Simulation summary

compound; space group; method; result
monoclinic BaSr2Al2As4; C2/m, #12; r2SCAN+rVV10; "average Bader volume of Ba 27.8 Å^3; average Bader volume of Sr 22.0 Å^3; average Bader volume of Al 8.1 Å^3; average Bader volume of As 43.5 Å^3"
orthorhombic ScZr2N2; Immm, #71; r2SCAN; "average Bader volume of Sc 11.2 Å^3; average Bader volume of Zr 17.2 Å^3; average Bader volume of N 13.4 Å^3"
C3H9N9O2; P21; r2SCAN+rVV10; "average Bader volume of C 6.2 Å^3; average Bader volume of H 3.6 Å^3; average Bader volume of O 15.2 Å^3; average Bader volume of N 12.9 Å^3"
Ca3PuTe4; P4/mmm; r2SCAN+rVV10; "average Bader volume of Ca 14.7 Å^3; average Bader volume of Pu 24.5 Å^3; average Bader volume of Te 46.7 Å^3"
hexagonal LiLa3SiS7; P6_3, #173; r2SCAN; "average Bader volume of Li 3.5 Å^3; average Bader volume of La 20.8 Å^3; average Bader volume of Si 5.4 Å^3; average Bader volume of S 28.4 Å^3"
monoclinic Cs2BeBr4; P2_1/m, #11; r2SCAN+rVV10; "average Bader volume of Cs 38.6 Å^3; average Bader volume of Be 2.1 Å^3; average Bader volume of Br 41.6 Å^3"
TaNb3Te8; P-6m2; r2SCAN+rVV10; "average Bader volume of Ta 16.2 Å^3; average Bader volume of Nb 16.0 Å^3; average Bader volume of Te 33.2 Å^3"
Mg3ZrNi8; P3m1; r2SCAN; "average Bader volume of Mg 5.6 Å^3; average Bader volume of Zr 14.1 Å^3; average Bader volume of Ni 15.6 Å^3"
BaCeTi2O5; P4/mmm; r2SCAN+U; "average Bader volume of Ba 21.1 Å^3; average Bader volume of Ce 18.0 Å^3; average Bader volume of Ti 10.1 Å^3; average Bader volume of O 12.3 Å^3"
tetragonal ZnAlSb2; I-42d, #122; r2SCAN+rVV10; "average Bader volume of Zn 18.9 Å^3; average Bader volume of Al 10.9 Å^3; average Bader volume of Sb 41.7 Å^3"
orthorhombic La2RhPtZn4; Amm2, #38; r2SCAN; "average Bader volume of La 22.1 Å^3; average Bader volume of Rh 21.4 Å^3; average Bader volume of Pt 24.0 Å^3; average Bader volume of Zn 17.5 Å^3"
tetragonal La3YCu2O8; P4mm, #99; r2SCAN+U; "average Bader volume of La 17.7 Å^3; average Bader volume of Y 12.5 Å^3; average Bader volume of Cu 12.1 Å^3; average Bader volume of O 13.0 Å^3"
hexagonal BaRh2In9; P6/mmm, #191; r2SCAN; "average Bader volume of Ba 31.5 Å^3; average Bader volume of Rh 20.6 Å^3; average Bader volume of In 24.8 Å^3"
tetragonal Pd12Cu3Au; P4/mmm, #123; r2SCAN; "average Bader volume of Pd 15.1 Å^3; average Bader volume of Cu 11.2 Å^3; average Bader volume of Au 17.0 Å^3"
tetragonal CoNi4Al5; P4/mmm, #123; r2SCAN; "average Bader volume of Co 18.2 Å^3; average Bader volume of Ni 17.6 Å^3; average Bader volume of Al 5.6 Å^3"
tetragonal UOAt; P4/nmm, #129; r2SCAN+rVV10; "average Bader volume of U 21.0 Å^3; average Bader volume of O 12.4 Å^3; average Bader volume of At 45.5 Å^3"
tetragonal BaEuFe2O5; P4/mmm, #123; r2SCAN+U; "average Bader volume of Ba 21.5 Å^3; average Bader volume of Eu 15.2 Å^3; average Bader volume of Fe 9.2 Å^3; average Bader volume of O 12.6 Å^3"
CeBiO2Cl2; P4mm; r2SCAN+U; "average Bader volume of Ce 17.9 Å^3; average Bader volume of Bi 18.8 Å^3; average Bader volume of O 12.3 Å^3; average Bader volume of Cl 26.2 Å^3"
tetragonal Ta4S9Cl8; I4mm, #107; r2SCAN+rVV10; "average Bader volume of Ta 11.5 Å^3; average Bader volume of S 24.3 Å^3; average Bader volume of Cl 32.1 Å^3"
orthorhombic Ni6RuPt5; Immm, #71; r2SCAN; "average Bader volume of Ni 10.0 Å^3; average Bader volume of Ru 14.0 Å^3; average Bader volume of Pt 16.5 Å^3"
orthorhombic LaRhPd4; Cmmm, #65; r2SCAN; "average Bader volume of La 20.7 Å^3; average Bader volume of Rh 18.1 Å^3; average Bader volume of Pd 17.6 Å^3"
hexagonal YF3 (yttrium fluoride); P6_3cm, #185; r2SCAN; "average Bader volume of Y 11.5 Å^3; average Bader volume of F 11.4 Å^3"
tetragonal Sr2Rh3PtGe4; P-4m2, #115; r2SCAN; "average Bader volume of Sr 17.3 Å^3; average Bader volume of Rh 20.9 Å^3; average Bader volume of Pt 22.9 Å^3; average Bader volume of Ge 17.2 Å^3"
orthorhombic La2CuGaSe5; Cmc2_1, #36; r2SCAN+rVV10; "average Bader volume of La 21.4 Å^3; average Bader volume of Cu 14.9 Å^3; average Bader volume of Ga 14.0 Å^3; average Bader volume of Se 29.5 Å^3"